{"compound": "silicon monotelluride (SiTe)", "space_group": "Cm", "method": "r²SCAN+rVV10", "mean Bader charge (Si) [e]": 0.51, "mean Bader charge (Te) [e]": -0.51}